Computed values

orthorhombic Hf2CuAl (space group Amm2, #38) / r²SCAN / mean density of states in a window of roughly ±0.2 eV centred on E_F 0.899 states/eV per atom / ⟨v_F⟩ 3.164 10⁵ m/s / Drude plasma energy ħω_p averaged over directions 4.131 eV / bulk resistivity × MFP, directional mean 11.65 10⁻¹⁶ Ω m²
trigonal Sr2Ni3 (space group P-3m1, #164) / OFR2 / mean density of states in a window of roughly ±0.2 eV centred on E_F 0.863 states/eV per atom
triclinic LiS8 (space group P-1, #2), pressure: 3 GPa / SCAN+rVV10 / mean density of states in a window of roughly ±0.2 eV centred on E_F 0.236 states/eV per atom
orthorhombic Au3Zn2Al (space group Cmmm, #65), pressure: 2.5 GPa / DFT-LDA / mean density of states in a window of roughly ±0.2 eV centred on E_F 0.222 states/eV per atom
(110) cubic RuRhZnSn surface (space group F-43m, #216), 8.7 Å thick film / HISS+SOC (remark: doubtful) / mean density of states in a window of roughly ±0.2 eV centred on E_F 0.305 states/eV per atom
(110) orthorhombic PtAuGa2 surface (space group Pmc21, #26), 9.3 Å thick film / mBEEF / mean density of states in a window of roughly ±0.2 eV centred on E_F 0.290 states/eV per atom
Zr2Cr3Ir (space group R-3m), on the lattice of Zr2V3Ir / r2SCAN+rVV10 / mean density of states in a window of roughly ±0.2 eV centred on E_F 1.168 states/eV per atom
orthorhombic Au3SF2 (space group Immm, #71), uniaxial strain ∥ [100]: +1.6% / rVV10 / mean density of states in a window of roughly ±0.2 eV centred on E_F 0.279 states/eV per atom / total energy per atom referenced to zero strain 0.795 meV per atom / σ_uniaxial (tensile > 0) 0.955 GPa
trigonal ordered Ta0.5Nb0.5SiC2 (space group P3m1, #156), -1.5% (10-10) biaxial strain / TM / mean density of states in a window of roughly ±0.2 eV centred on E_F 0.356 states/eV per atom / total energy per atom referenced to zero strain 7.603 meV per atom / mean biaxial stress (tension positive) -6.766 GPa
tetragonal TaZnAl2 (space group I-4m2, #119) / optB86b-vdW / mean density of states in a window of roughly ±0.2 eV centred on E_F 0.349 states/eV per atom / ⟨v_F⟩ 5.438 10⁵ m/s
cubic TiIrZn2 (space group F-43m, #216) / r²SCAN / mean density of states in a window of roughly ±0.2 eV centred on E_F 0.720 states/eV per atom / ⟨v_F⟩ 3.450 10⁵ m/s / Drude plasma energy ħω_p averaged over directions 4.265 eV / bulk resistivity × MFP, directional mean 10.34 10⁻¹⁶ Ω m²
hexagonal SrSb (space group P63/mmc, #194), constrained to the CaSb lattice / TM (remark: doubtful) / mean density of states in a window of roughly ±0.2 eV centred on E_F 0.375 states/eV per atom / ⟨v_F⟩ 5.618 10⁵ m/s